formula, space group, system, method, remark, result
RuBa2O2Se2, C2/m, for T = 300 K, r²SCAN, -, lattice thermal conductivity (a) 5.2 W/(m K); lattice thermal conductivity (b) 5.7 W/(m K); lattice thermal conductivity (c) 3.0 W/(m K)
In4B6O15, R3, -, HSE, -, calculated least direct gap 5.49 eV; calculated band gap with spin-orbit coupling 5.19 eV
In3CuP2Te2, P-4m2, -, r2SCAN with spin–orbit coupling, "The undoped crystal's own electrons and holes change the coefficient by 10 μV/K or more up to 10¹⁹ per cm³ at 600 K and up to 10¹⁹ at 900 K, and the second set's often at heavier doping and lower temperature too. Those values, of which some even have their sign reversed, hang on the gap, and on giving electrons and holes the same relaxation time. r2SCAN usually makes a gap too narrow. HSE06 gives these bands a gap of 0.66 eV", "undoped conductivity over relaxation time (a, 300 K) 0.012 ×10¹⁸ per Ω m s; undoped conductivity over relaxation time (a, 600 K) 0.28 ×10¹⁸ per Ω m s; undoped conductivity over relaxation time (a, 900 K) 1.0 ×10¹⁸ per Ω m s; undoped conductivity over relaxation time (c, 300 K) 0.0091 ×10¹⁸ per Ω m s; undoped conductivity over relaxation time (c, 600 K) 0.23 ×10¹⁸ per Ω m s; undoped conductivity over relaxation time (c, 900 K) 0.85 ×10¹⁸ per Ω m s"
C15H15Br2NO4, P-1, -, r2SCAN+rVV10, -, hole mass (at 2° from a) 4.5 m_e; hole mass (at 12° from the normal to the ac plane) 28 m_e
Ru2ZrSc, Fm-3m, -, r²SCAN, -, density 8.39 g/cm³; energy above competing phases -10 meV/atom; cohesive energy 6.28 eV/atom; states at Fermi level 0.39 per eV per atom
AuAg2S2, I4/mmm, -, r2SCAN+D3(BJ), -, calculated band gap 0.00 eV
rhombohedral BiBa2SbO6, -, -, r²SCAN, -, energy above hull 0.0 meV/atom; cohesive energy 4.83 eV/atom; density 7.41 g/cm³; formation energy with spin-orbit coupling -2.180 eV/atom
W2N3, Cm, -, r²SCAN, "metallic, and in good metals electrons carry most of the heat", bulk over shear modulus 1.46; longitudinal sound speed 6.63 km/s; transverse sound speed 3.97 km/s; mean sound speed 4.39 km/s; Debye temperature 590 K; minimum lattice thermal conductivity 1.7 W/(m K)
TiY4O4Se4, C2/m, -, HSE06 with spin–orbit coupling, -, undoped conductivity over relaxation time (600 K) 0.00014 ×10¹⁸ per Ω m s; undoped conductivity over relaxation time (900 K) 0.011 ×10¹⁸ per Ω m s
LaCu0.375Ga0.625O3, R-3c, random solid solution, r²SCAN, "The cell didn't keep the structure that is given, since the atoms of one kind of site moved 0.19 Å together, so its values are those of a distorted form", energy of formation -2.69 eV/atom
MnMo8Nb2, C2/m, -, r²SCAN, -, states at the Fermi level 0.66 per eV per atom
GdIr3B2, P6/mmm, -, r²SCAN, -, states at the Fermi level per eV per atom of its element (Gd 5d) 0.21; states at the Fermi level per eV per atom of its element (Gd 4f) 0.018; states at the Fermi level per eV per atom of its element (Ir 5d) 0.14; states at the Fermi level per eV per atom of its element (B 2p) 0.052
Sn2Cs3Br5Cl2, I4/mmm, -, r2SCAN+rVV10 shifted to the HSE06 gap, -, refractive index at 589 nm (across c) 2.62; refractive index at 589 nm (along c) 2.15
Zn2Ni6Ge (10-10) surface, P-62m, t_film = 11.7 Å, HSE, -, calculated band gap 0.00 eV
Ba6P3O, Cmc2_1, -, r2SCAN+rVV10, -, "electrons per atom (filled shells, Ba 5p) 5.9; band centre from the Fermi level (filled shells, Ba 5p) -14.19 eV; electrons per atom (filled shells, P 3p) 4.8; band centre from the Fermi level (filled shells, P 3p) -2.03 eV; electrons per atom (filled shells, O 2p) 5.3; band centre from the Fermi level (filled shells, O 2p) -3.89 eV"
DyTiO3Cl, C2/m, -, r²SCAN, -, elastic constant (C44) 39.1 GPa; elastic constant (C55) 47.3 GPa; elastic constant (C66) 38.5 GPa; elastic constant (C15) -28.1 GPa; elastic constant (C25) 6.1 GPa; elastic constant (C35) -6.5 GPa
In7GaP8, F-43m, -, r2SCAN+rVV10, -, electron density of states mass 0.093 m_e; effective density of conduction states at 300 K 7.1e+17 per cm³; distance to the next conduction band 0.60 eV; hole mass 0.47 m_e; hole density of states mass 1.6 m_e; effective density of valence states at 300 K 4.9e+19 per cm³
PdTlLiF6, P4_2nm, -, r²SCAN, -, nearest neighbours (Li–F) 2.05 Å; nearest neighbours (Pd–F) 2.16 Å; nearest neighbours (Tl–F) 2.17 Å
AlZr3, Pm-3n, spin-orbit: if heavy, r2SCAN with the coupling to phonons, -, "Sommerfeld coefficient γ in r2SCAN, with any correction for spin-orbit coupling 23.15 mJ/(mol K²)"
PbIn2Br2I2, C2/m, "(100) in-plane biaxial strain of +2.4%, no out-of-plane cell relaxation", GGA-PBEsol, -, lowest optical phonon at the zone centre (negative if imaginary) 23.30 cm⁻¹; mean electronic relative permittivity 6.816; long-wavelength refractive index (mean over directions) 2.611
Ta2CaO6, Fm-3m, -, r²SCAN, -, mean Bader basin volume (Ca) 12.8 Å³; mean Bader basin volume (Ta) 8.8 Å³; mean Bader basin volume (O) 14.8 Å³
HfZr2Ni2Pd2As4, Pm, -, r²SCAN, -, field gradient Vzz (Hf) -7.16 ×10²¹ V/m²; field gradient's asymmetry (Hf) 0.34; quadrupole coupling size (Hf) 583 MHz; highest NQR line (Hf) 123 MHz
ZnAgPd2, P4/mmm, -, r²SCAN, -, electron phonon coupling lambda 0.11; three lowest branches share of lambda 41 %; superconducting temperature 0.00 K; superconducting temperature anisotropic 0.00 K; Sommerfeld coefficient with phonon enhancement 2.4 mJ/(K² mol of formula units); states of both spins at Fermi level 0.23 per eV per atom
Mg8PtGa2, C2/m, -, r²SCAN, -, interband ε2 (3 eV) 10; interband ε2 (5 eV) 2.9